Calculated properties

Q: What does r2SCAN meta-GGA give for the barium calcium tantalum oxide Ba2CaTaO6 (C2/m)?
A: The field gradient Vzz (Ba) is -2.51 ×10²¹ V/m², the field gradient's asymmetry (Ba) is 0.49, the quadrupole coupling size (Ba) is 14.4 MHz, the highest NQR line (Ba) is 7.46 MHz, the field gradient Vzz (Ca) is -0.40 ×10²¹ V/m² and the field gradient's asymmetry (Ca) is 0.45.

Task: estimate the r2SCAN meta-GGA result for Zr3CNS (P-3m1).
Answer: field gradient Vzz (C) 0.71 ×10²¹ V/m², field gradient's asymmetry (C) 0.00, field gradient Vzz (N) -0.45 ×10²¹ V/m², field gradient's asymmetry (N) 0.00, quadrupole coupling size (N) 0.220 MHz and highest NQR line (N) 0.165 MHz

Q: What does r2SCAN+rVV10 give for the rubidium beryllium iodide Rb2BeI4 (P21/m)?
A: The energy of formation is -1.29 eV per atom.

Task: estimate the r2SCAN meta-GGA result for HfZr5N6 (C2/m).
Answer: elastic constant (C44) 190 GPa, elastic constant (C55) 188 GPa, elastic constant (C66) 156 GPa, elastic constant (C15) -44.5 GPa, elastic constant (C25) 44.0 GPa and elastic constant (C35) 0.6 GPa

Q: What does r2SCAN+U give for Ba(VO)2(AsO4)2 (Cc) (remark: the magnetic order is undecided)?
A: The largest atomic moment is 0.72 μB, the magnetisation is 0.00 T and the lead of parallel spins over the best other order is -1 meV per magnetic atom.

Q: What does rev-vdW-DF2 give for the scandium indium telluride ScInTe3 (Cmc21)?
A: The depth of a free layer's highest filled level below the vacuum's is 5.262 eV, the net moment of a free layer is 0 μB per nm², the theoretical excess of a free layer's least direct gap over its band gap is 0.20 eV and the theoretical excess of a free layer's band gap over the crystal's is 0.07 eV.

Q: What does r2SCAN meta-GGA give for the strontium zinc molybdenum nitride Sr2ZnMoN4 (Pmmn)?
A: The energy of formation is -0.85 eV per atom.

Q: What does r2SCAN meta-GGA give for the neodymium vanadium oxide NdVO4 (I41/amd) (at 600 K)?
A: The frequency below which heat is carried in 100 nm grains (50%) is 71 cm-1 and the frequency below which heat is carried in 100 nm grains (90%) is 285 cm-1.

Q: What does HSE06 hybrid DFT give for Gd2SiO4Te (Pbcm)?
A: The theoretical band gap is 2.82 eV.

Task: estimate the r2SCAN meta-GGA result for the sodium aluminum molybdenum oxide NaAlMo2O8 (C2/c).
Answer: highest mode slope 5.1 cm-1/GPa, highest mode Gruneisen parameter 0.20, least Gruneisen parameter of modes from 50 cm-1 -0.5 and bulk modulus 38 GPa

Task: estimate the r2SCAN meta-GGA result for Ru2Si on Si(001), with segregated Mo.
Answer: interface energy -0.08 J/m²

Task: estimate the r2SCAN with HSE06's shift result for amorphous Se0.54Ge0.33Te0.13 (remark: a learned potential made the glass).
Answer: refractive index at 1550 nm 2.738